compound & symmetry & case & expt. & method & remark & result \\
\hline
YAu3O3 & R-3c, rhombohedral & - & - & DFT (r2SCAN) & - & calculated minimum direct energy gap 1.64 eV \\
La2MgSb4 & P-4m2, tetragonal & - & - & r2SCAN+rVV10 & - & average Bader volume per La atom 23.9 Å³; average Bader volume per Mg atom 8.1 Å³; average Bader volume per Sb atom 39.5 Å³ \\
Ti2Cr & Cmcm, orthorhombic & at 8 GPa & - & PET-OMAD-S (machine-learned potential) & - & lowest optical-branch frequency at the BZ center (negative for an imaginary mode) 127.1 1/cm \\
C6H10N2O2 & P-1, triclinic & - & - & r2SCAN+rVV10 shifted to the HSE06 gap & - & lowest photon energy with direct absorption coefficient α_dir ≥ 1 μm⁻¹ 6.09 eV; calculated E_onset − Eg 0.15 eV; lowest photon energy with direct absorption coefficient α_dir ≥ 10 μm⁻¹ 6.30 eV; direct optical absorption coefficient α at λ = 589 nm 0.00 per μm; ideal PCE at 0.5 μm absorber thickness (direct transitions only) 0.0 % \\
AuSbTe & C2/c, monoclinic & at 300 K & - & r2SCAN+rVV10 & - & median heat-carrier speed in the most thermally conductive direction 1.1 km/s; median lifetime of heat-carrying phonons along the direction of highest thermal conductivity 25 ps \\
Rh4CuGa3 & R-3m, rhombohedral & - & - & DFT (r2SCAN) & - & mean ε2 over 800–2500 nm (interband only, no Drude term) 21 \\
Ti3Ga2Al3 & Pmmm, orthorhombic & - & - & DFT (r2SCAN) & - & average volume per atom 16 Å³ per atom \\
Hf3Zr4 & P6_3/m, hexagonal & - & - & DFT (r2SCAN) & - & average volume per atom 23 Å³ per atom \\
Ge31MoAsTe7Se24 & Cm & (110) surface & - & r2SCAN+rVV10 & - & γ_surf 0.4 J/m^2 \\
CoIn2TeO8 & Cmmm & at 600 K & - & r2SCAN+U & - & cubic-to-harmonic force ratio in percent at classical thermal displacements 22; percent of heat-carrying phonon scattering due to four-phonon processes 11; percentage of lattice thermal conductivity from wave-like tunnelling 15 \\
CoPd(10-11) & R-3m, rhombohedral & 9.1 Å film & bulk Pd0.5Co0.5 (alloy): band gap 0 eV (metallic, no gap) & DFT-PBEsol & - & calculated bandgap energy 0.0 eV \\
RbEuMnO3 & Cmcm & - & - & r2SCAN+U & - & me* along c 5.5 m₀; electron effective mass me* along the a direction 20 m₀ \\
LaAgSn & P6_3/mmc, hexagonal & 119Sn Mössbauer parameters & - & DFT (r2SCAN) & - & Sn Mössbauer shift δ (w.r.t. CaSnO3 or SnO2) 1.74 mm/s; electric quadrupole splitting at the tin nucleus 0.39 mm/s; principal EFG component Vzz at the Sn site -4.76 ×10²¹ V/m²; tin electric field gradient (EFG) asymmetry parameter 0.00 \\
Zr3Rh2PtZn3 & P-62m, hexagonal & - & - & DFT (r2SCAN) & - & E_form -0.8 eV atom⁻¹ \\
x-C2S & - & negative charge carriers (e⁻) & - & HSE06+SOC & - & 600 K Seebeck coefficient when doped to 1e+18 carriers per cubic centimeter -495 μV/K; 600 K Seebeck coefficient when doped to 1e+19 carriers per cubic centimeter -299 μV/K; 600 K Seebeck coefficient when doped to 1e+20 carriers per cubic centimeter -127 μV/K \\
InV(PO4)2 & C2/m & at 300 K & - & r2SCAN+U & - & median mean free path Λ of thermal energy carriers 41 nm; median phonon group velocity (heat-carrying modes) 3.5 km/s; median τph (heat carriers) 12 ps \\
Sr2Mg2P3 & C2/m & - & - & r2SCAN+SOC & The undoped crystal's own electrons and holes change the coefficient by 10 μV/K or more up to 10¹⁹ per cm³ at 900 K, and the second set's often at heavier doping and lower temperature too. Those values hang on the gap, and on giving electrons and holes the same relaxation time. r2SCAN usually makes a gap too narrow. HSE06 gives these bands a gap of 1.10 eV & intrinsic σ/τ along the most conductive axis at 600 K 0.0093 ×10¹⁸ per Ω m s; intrinsic σ/τ along the most conductive axis at 900 K 0.18 ×10¹⁸ per Ω m s; second-largest principal value of intrinsic σ/τ at 600 K 0.0028 ×10¹⁸ per Ω m s; second-largest principal value of intrinsic σ/τ at 900 K 0.050 ×10¹⁸ per Ω m s; relaxation-time-normalized conductivity at 600 K (undoped, third-highest principal value) 0.00084 ×10¹⁸ per Ω m s; relaxation-time-normalized conductivity at 900 K (undoped, third-highest principal value) 0.014 ×10¹⁸ per Ω m s \\
CaGa2I6 & R3 & - & - & r2SCAN+rVV10 & - & E_form -1.0 eV atom⁻¹ \\
ZrMnRhIr & F-43m, cubic & - & - & r2SCAN+SOC & - & spin magnetization μ₀M 0.91 T \\
ZnCo2O4 & R3m & - & - & DFT (r2SCAN) & - & proportion of the positive part of the thermal expansion coefficient α at 300 K cancelled by phonons with Grüneisen parameter γ < 0, from the r2SCAN functional 2 %; direction-averaged CLTE at 300 K (full QHA with r2SCAN) 6.1 ppm/°C \\
NaTaN2 & R-3m, rhombohedral & - & - & DFT (r2SCAN) & - & elastic stiffness constant C11 448 GPa; elastic stiffness constant C12 87.9 GPa; elastic stiffness constant C13 37.8 GPa; elastic stiffness constant C33 210 GPa; elastic stiffness constant C44 57.7 GPa; elastic stiffness constant C14 1.9 GPa \\
TiWGeSi3 & P4mm, tetragonal & - & - & DFT-PBEsol & - & average volume per atom 14 Å³ per atom \\
La5Ag2Sb & I4/mcm, tetragonal & - & - & DFT (r2SCAN) & - & density of states N(E) averaged over approximately EF ± 0.4 eV 1.191 states/eV per atom \\
wurtzite AlN & P63mc & Ca on Al's site next to Mg on Al's site & - & hybrid DFT (HSE06) & - & transition level ε(+/0) measured from the VBM 0.36 eV; transition level ε(+/0) measured down from the CBM 5.24 eV; transition level ε(0/-) measured from the VBM 0.91 eV; transition level ε(0/-) measured down from the CBM 4.68 eV; transition level ε(-/2-) measured from the VBM 1.92 eV; transition level ε(-/2-) measured down from the CBM 3.68 eV \\
Nb2MnTe4 & C2/m, monoclinic & spins up-up-down & - & hybrid DFT (HSE06) & - & net magnetic moment μ 0.2 Bohr magnetons per atom \\
alpha-rhodium sesquioxide & - & - & - & DFT (r2SCAN) & - & dimensionless Fröhlich coupling strength for electrons 0.211; electron polaron binding energy 14 meV; polaron effective mass m*p (electron) 2.6 m₀; hole Fröhlich coupling constant 0.225; hole-polaron binding energy Eb 15 meV; m_pol (holes) 3.0 m₀ \\
VNbO5 & C2/c & random alloy & - & hybrid DFT (HSE06) & - & separation between the VBM and the conduction-band edge close to wave vector (0.9, 0, −0.2) 3.23 eV; energy gap to the conduction band edge at the zone-boundary point k = (1, 0, 0) 3.25 eV; energy gap to the conduction band edge at the zone-boundary point k = (0.5, 0.5, 0) 3.44 eV; separation between the VBM and the conduction-band edge close to wave vector (0, 0.55, 0) 3.47 eV; separation between the VBM and the conduction-band edge close to wave vector (0.1, 0.45, 0.04) 3.49 eV \\
SrMgRh2Ge2 & P4mm, tetragonal & - & - & DFT (r2SCAN) & - & optical absorption per unit volume of a small spherical particle in water between 400 and 700 nm 19 μm²/μm³; optical absorption per unit volume of a small spherical particle in water between 700 and 1350 nm 6.5 μm²/μm³ \\
LiLa3SiS7 & P63 & - & - & r2SCAN shifted to the HSE06 gap & - & lowest photon energy with direct absorption coefficient α_dir ≥ 1 μm⁻¹ 3.36 eV; calculated E_onset − Eg 0.57 eV; lowest photon energy with direct absorption coefficient α_dir ≥ 10 μm⁻¹ 3.72 eV; direct optical absorption coefficient α at λ = 589 nm 0.00 per μm; ideal PCE at 0.5 μm absorber thickness (direct transitions only) 2.6 % \\
Ni2PdTe4 & Fd-3m, cubic & - & - & DFT (r2SCAN) & - & B0 81 GPa \\
manganese(II) telluride (MnTe) & Cmc2_1, orthorhombic & -2.4% biaxial strain in the (100) plane & - & DFT (r2SCAN) & - & net magnetic moment μ 0.0 Bohr magnetons per atom \\
Ag7Al & P4/mmm, tetragonal & - & - & DFT (r2SCAN) & - & ε″ (interband, 0.5 eV) 83; ε″ (interband, 0.75 eV) 29; ε″ (interband, 1 eV) 17; ε″ (interband, 1.25 eV) 12; ε″ (interband, 1.5 eV) 8.3; ε″ (interband, 2 eV) 2.6 \\